DFT results

Crystal & Space group & Method & Remark & Piezoelectric strain coefficient d$_{31}$ [pC/N] & Piezoelectric strain coefficient d$_{32}$ [pC/N] & Piezoelectric strain coefficient d$_{33}$ [pC/N] & Piezoelectric strain coefficient d$_{34}$ [pC/N] & Piezoelectric strain coefficient d$_{35}$ [pC/N] & Piezoelectric strain coefficient d$_{36}$ [pC/N] \\
\hline
triclinic Ga$_2$ZnTe$_3$Se & P1 & r²SCAN+rVV10 and r²SCAN & signs depend on the cell's orientation & -0.1 & 1.1 & -1.0 & 0.6 & 0.1 & -1.9 \\